At the r2SCAN level, Pa4VS5 in R-3m shows a unit cell volume (hexagonal axes, 30 atoms) of 602.7 Å³.

At the PET-OMAD-S (machine-learned potential) level, trilithium arsenide (Li3As) in Fm-3m shows a volume of the unit cell (Z = 4) of 224.8 Å³.